Computed values

Ba₂GaO₃Cl (P4/nmm), fixed Ba₂InO₃Cl cell / hybrid DFT (HSE06) / calculated electronic band gap: 2.9 eV
SiSeH2 (Cm), on the lattice of SiSH2 / DSH / calculated electronic band gap: 2.5 eV
KCuPuTeS₂ (P2₁/m) / hybrid DFT (HSE06) / calculated electronic band gap: 0.0 eV
NbIrGe (P4̄2m) / hybrid DFT (HSE06) / calculated electronic band gap: 0.0 eV
Ba₂HfOS₃ (Immm), +1% biaxial (001) strain at constant perpendicular cell length / evGW0@r²SCAN / calculated electronic band gap: 3.3 eV
TlY₂BiO₇ (C222₁) / hybrid DFT (HSE06) / calculated electronic band gap: 1.8 eV
VMnPt₄Al₂ (P4mm), +2.25% shear deformation between [100] and [001] / hybrid DFT (HSE06) / calculated electronic band gap: 0.0 eV
RuAgZn2 (Fm-3m) / hybrid DFT (HSE06) / calculated electronic band gap: 0.0 eV
LaAu₅ (F4̄3m) / DFT (PBEsol) / calculated electronic band gap: 0.0 eV
Mn₂GeTe₄ (I4̄2m) / PBEsol+DMFT / calculated electronic band gap: 0.0 eV
FrK₂Sb (Fm3̄m) / hybrid DFT (HSE06) / calculated electronic band gap: 1.4 eV
Al₆N₂P₂SbAs (P1) / r²SCAN+SOC / calculated electronic band gap: 0.0 eV